| Crystal | Symmetry | Case | Functional | Remark | Result |
|---|---|---|---|---|---|
| Ca2Rh | Fm-3m | (111) surface, 7.9 Å film | r2SCAN+D3(BJ)-ATM+SOC | - | density of states within about 0.2 eV of the Fermi level 0.815 states/eV per atom |
| Rb$_2$Mo(IO$_3$)$_6$ | R$\bar{3}$ | - | r2SCAN | - | calculated band gap 0.6 eV |
| ordered Hf$_{0.5}$Zr$_{0.5}$O$_2$ | Pc | La at the Hf position (La$_{\mathrm{Hf}}$), chemically ordered alloy | HSE06 | - | net spin moment (charge 0) 1 μB; net spin moment (charge -1) 0 μB |
| Sc$_4$C (10$\bar{1}$1) surface | P$\bar{3}$m1 | Sc termination above Sc and C | r2SCAN | - | tensile surface stress averaged over directions 1.5 N/m |
| Ta$_3$Mn$_2$Fe | P4/mmm | using the V$_3$Mn$_2$Fe cell parameters | r2SCAN | without LO-TO splitting | highest zone-center phonon frequency 308 cm⁻¹ |
| MgRu$_6$P$_4$ | P$\bar{6}$m2 | - | r2SCAN | - | mean Bader charge (Mg) 1.66 e; mean Bader charge (Ru) -0.02 e; mean Bader charge (P) -0.38 e |
| MnNi4 | I4/m | - | r2SCAN, Reuss's bound at 300 K | - | Reuss bulk modulus at 300 K by r2SCAN 178.0 GPa |
| C$_{12}$H$_{10}$Cl$_3$N$_2$Sb (1$\bar{1}$1) surface | P$\bar{1}$ | H (out of CH$_2$) termination above HCl, H, H, half a plane of C$_4$H$_2$, C$_2$Cl, CH (out of CH$_2$) and C | r2SCAN+rVV10 | - | tensile surface stress averaged over directions 0.0 N/m |